NaBeH3 (space group Pm-3m) was studied in r2SCAN, where its unit cell volume (Z = 1) equals 36.75 Å³.
Within PET-MAD-S 1.6 (machine-learned potential), PbGe₇ (space group Pmm2, No. 25) is found to have a unit cell volume (Z = 2) of 404.0 Å³.
MgGeNP (space group P3m1) was studied in PBEsol, where its unit cell volume (Z = 1) equals 66.89 Å³.
ScS (space group P63/mmc) was studied in r2SCAN, where its unit cell volume (8 atoms) equals 142.1 Å³ and its volume per atom equals 17.76 Å³.
rock-salt SnP (space group Fm-3m) was studied in LDA, where its unit cell volume (Z = 4) equals 163.8 Å³ and its volume per atom equals 20.48 Å³.
MnIn (space group P6/mmm, No. 191) was studied in PBEsol, where its cell volume V equals 113.1 Å³, its number of atoms in the cell equals 6 and its volume per atom equals 18.85 Å³.
VFe4Ga (space group C2/m) was studied in r2SCAN, where its unit cell volume (Z = 2) equals 147.5 Å³.
Within PBE, CsSmGeSe4 (space group P212121) is found to have a unit cell volume (Z = 4) of 929.9 Å³.
Fe4Ti2O9 (space group P1) was studied in r2SCAN+U, where its unit cell volume equals 314.1 Å³ and its number of formula units Z equals 2.
HfNbN2 (space group C2/m) was studied in MACE-MPA-0 (machine-learned potential), where its conventional cell volume equals 179.5 Å³ and its number of formula units Z equals 4.
Within RPBE, K₂ZnSn₂Se₆ (space group P4/ncc, No. 130) (remark: it relaxed far from the starting structure) is found to have a conventional cell volume of 1597 Å³ and a number of atoms in the cell of 44.
Sc₄TaIr₅ (space group P4/mmm, No. 123) was studied in r2SCAN, where its unit cell volume equals 166.0 Å³ and its number of formula units Z equals 1.
LaOS (space group Cmce, No. 64) was studied in HSE06, where its unit cell volume equals 465.8 Å³ and its number of formula units Z equals 8.
Ag2Te (space group Cmcm) was studied in PET-OMAD-S (machine-learned potential), where its unit-cell volume (Z = 4) equals 299.6 Å³ and its volume per atom equals 24.96 Å³.
Within PBEsol, HfZrLi2 (space group P4mm) is found to have a unit cell volume of 83.45 Å³ and a number of atoms in the cell of 4.
Within r2SCAN, Ca₃Ni₄As₄ (space group Immm, No. 71) is found to have a cell volume (Z = 2) of 388.1 Å³.